r2SCAN run on Fe6CoPt (space group R-3m) finished: imaginary part of the interband dielectric function at 0.5 eV = 61, imaginary part of the interband dielectric function at 0.75 eV = 56, imaginary part of the interband dielectric function at 1 eV = 34, imaginary part of the interband dielectric function at 1.25 eV = 30, imaginary part of the interband dielectric function at 1.5 eV = 24, imaginary part of the interband dielectric function at 2 eV = 20
r2SCAN run on RhIrIn2 (space group P4/mmm) finished: imaginary part of the interband dielectric function at 3 eV = 13, imaginary part of the interband dielectric function at 5 eV = 6.1
r2SCAN run on Sc4Pd5Au (space group C2/m) finished: imaginary part of the interband dielectric function at 3 eV = 9.2, imaginary part of the interband dielectric function at 5 eV = 11
r2SCAN run on Sr2MgPd4Al3 (space group P-4m2) finished: imaginary part of the interband dielectric function at 3 eV = 4.2, imaginary part of the interband dielectric function at 5 eV = 4.0
r2SCAN run on YCu4P2 (space group P42/mnm) finished: imaginary part of the interband dielectric function at 0.5 eV = 17, imaginary part of the interband dielectric function at 0.75 eV = 18, imaginary part of the interband dielectric function at 1 eV = 11, imaginary part of the interband dielectric function at 1.25 eV = 11, imaginary part of the interband dielectric function at 1.5 eV = 16, imaginary part of the interband dielectric function at 2 eV = 12
r2SCAN run on HfTiSnC (space group P63mc) finished: imaginary part of the interband dielectric function at 3 eV = 16, imaginary part of the interband dielectric function at 5 eV = 13
r2SCAN run on La2Zn3Al6 (space group P-62m) finished: imaginary part of the interband dielectric function at 0.5 eV = 21, imaginary part of the interband dielectric function at 0.75 eV = 20, imaginary part of the interband dielectric function at 1 eV = 20, imaginary part of the interband dielectric function at 1.25 eV = 28, imaginary part of the interband dielectric function at 1.5 eV = 35, imaginary part of the interband dielectric function at 2 eV = 42
r2SCAN run on YSc2Cu2 (space group Cmcm) finished: imaginary part of the interband dielectric function at 0.5 eV = 75, imaginary part of the interband dielectric function at 0.75 eV = 54, imaginary part of the interband dielectric function at 1 eV = 28, imaginary part of the interband dielectric function at 1.25 eV = 17, imaginary part of the interband dielectric function at 1.5 eV = 14, imaginary part of the interband dielectric function at 2 eV = 11
r2SCAN run on Fe7Al4Ge6 (space group Im-3m) finished: imaginary part of the interband dielectric function at 3 eV = 16, imaginary part of the interband dielectric function at 5 eV = 16
r2SCAN run on MgCuSn2P4 (space group I-4) finished: imaginary part of the interband dielectric function at 0.5 eV = 12, imaginary part of the interband dielectric function at 0.75 eV = 10, imaginary part of the interband dielectric function at 1 eV = 4.9, imaginary part of the interband dielectric function at 1.25 eV = 2.6, imaginary part of the interband dielectric function at 1.5 eV = 0.96, imaginary part of the interband dielectric function at 2 eV = 2.1
r2SCAN run on Y2AgIn2 (space group Amm2) finished: imaginary part of the interband dielectric function at 3 eV = 16, imaginary part of the interband dielectric function at 5 eV = 7.2
r2SCAN run on Pd2AsSe3 (space group C2/m) finished: imaginary part of the interband dielectric function at 3 eV = 12, imaginary part of the interband dielectric function at 5 eV = 3.7